First-principles data

ErAsTe (Pnma) / DFT-r2SCAN / shortest As–As bond length 2.60 Å / minimum erbium–arsenic bond distance d_min 2.97 Å / minimum erbium–tellurium bond distance d_min 3.09 Å
ordered Mg₀.₅Cd₀.₅Ag₃ (Fm-3m), spin-orbit: if heavy / DFT-r2SCAN / ρ(300 K) for 8 nm × 8 nm wire (r2SCAN, SOC-corrected where applicable) 16.1 μΩ cm